DFT results

Task: estimate the r2SCAN+rVV10 result for Pt3Sn (111)/WO2 (100) (tugarinovite type).
Answer: spacing 2.05 Å

Q: What does r2SCAN+rVV10 give for Rh (111)/Ti-terminated Ti5Si3 (10−11) (Mn5Si3 type)?
A: The spacing is 1.35 Å.

Q: What does r2SCAN+rVV10 give for Pt(001) on AlN(10−10) (wurtzite structure)?
A: The spacing is 2.01 Å.

Q: What does r2SCAN+rVV10 give for Mo (110)/BeAl2O4 (100) (olivine type)?
A: The spacing is 1.71 Å.

Q: What does r2SCAN+rVV10 give for Pb(111) on MgO(001) (rock salt structure)?
A: The spacing is 3.27 Å.

Q: What does r2SCAN+rVV10 give for V (110)/ZrO2 (111) (baddeleyite structure)?
A: The spacing is 1.33 Å.

Q: What does r2SCAN+rVV10 give for Rh (001)/YPO4 (100) (zircon type)?
A: The spacing is 2.00 Å.

Task: estimate the r2SCAN+rVV10 result for W (110)/Al2O3 (01−12) (corundum structure).
Answer: spacing 1.98 Å